Mn1 V3 (Cmcm, No. 63) by DFT (r2SCAN) => plasma frequency 5.62 eV, Fermi-surface rms average of v$_F$ 4.17 ×10⁵ m/s, bulk resistivity × electron mean free path 6.90 ×10⁻¹⁶ Ω m², ħω_p,min 5.44 eV, largest principal value of ω$_p$ 5.88 eV, ρ$_{0λ}$ along the best axis 6.05 ×10⁻¹⁶ Ω m²
Sn1 Zn3 Zr2 (Fmmm, No. 69) by DFT (r2SCAN) => plasma frequency 2.90 eV, Fermi-surface rms average of v$_F$ 4.14 ×10⁵ m/s, bulk resistivity × electron mean free path 26.8 ×10⁻¹⁶ Ω m², ħω_p,min 2.15 eV, largest principal value of ω$_p$ 3.96 eV, ρ$_{0λ}$ along the best axis 15.8 ×10⁻¹⁶ Ω m²
Ag1 Ca2 Ge1 (P4/mmm, No. 123) by DFT (r2SCAN) => plasma frequency 5.20 eV, Fermi-surface rms average of v$_F$ 8.40 ×10⁵ m/s, bulk resistivity × electron mean free path 16.0 ×10⁻¹⁶ Ω m², ħω_p,min 2.54 eV, largest principal value of ω$_p$ 6.12 eV, ρ$_{0λ}$ along the best axis 11.6 ×10⁻¹⁶ Ω m²
C6 Nb1 Ta2 U3 (C2/m, No. 12) by DFT (r2SCAN) => plasma frequency 2.95 eV, Fermi-surface rms average of v$_F$ 2.43 ×10⁵ m/s, bulk resistivity × electron mean free path 15.9 ×10⁻¹⁶ Ω m², ħω_p,min 2.19 eV, largest principal value of ω$_p$ 3.28 eV, ρ$_{0λ}$ along the best axis 12.6 ×10⁻¹⁶ Ω m²
Cs2AgMnSe4 (Fddd) by r2SCAN+rVV10 => plasma frequency 0.47 eV, Fermi-surface rms average of v$_F$ 1.79 ×10⁵ m/s, bulk resistivity × electron mean free path 427 ×10⁻¹⁶ Ω m², ħω_p,min 0.31 eV, largest principal value of ω$_p$ 0.62 eV, ρ$_{0λ}$ along the best axis 264 ×10⁻¹⁶ Ω m²